Computed values

r²SCAN+U predicts that tetragonal O4PaW [I-4m2] has an energy above the convex hull of 219 meV atom⁻¹ and a crystallographic density D_x of 8.61 g/cm3.
r²SCAN gives monoclinic LaO4PrRb2 [P2/m] (remark: 4f levels left out) an energy above the convex hull of 0.0 meV atom⁻¹ and a crystallographic density D_x of 5.47 g/cm3.